First-principles data

Compound, Space group, Functional, Result
NaCa2InCl6, R3, r2SCAN meta-GGA, unit-cell volume (hexagonal axes) 850.8 Å³; number of formula units Z 3; volume per atom 28.36 Å³
Rh4Ti4AsP3, P-43m, vdW-DF3-opt2, unit-cell volume 191.3 Å³; number of formula units Z 1
wurtzite zinc monoselenide, P6_3mc, DFT (PBEsol), unit-cell volume 89.39 Å³; number of atoms in the cell 4
copper(II) sulphide, P6_3mc, TM, unit-cell volume 67.66 Å³; number of formula units Z 2